Simulation summary

compound; space group; case; theory; (PF/τ)_max (300 K) [×10¹⁰ W/(m K² s)]; (PF/τ)_max (600 K) [×10¹⁰ W/(m K² s)]; (PF/τ)_max (900 K) [×10¹⁰ W/(m K² s)]
ordered Mg0.25Zn0.75F2; Cm, no. 8; conduction electrons; HSE06 + spin-orbit coupling; 3.0; 8.5; 15